[PBEsol] RuHoB₂ (Pnma): logarithmic mean energy of the phonons that couple = 26.7 meV, London penetration depth without defects = 126 nm, coherence length without defects = 7 nm, spread of the superconducting gap over the Fermi surface = 50 %, product of λ and the phonons' mean square energy = 1484 meV²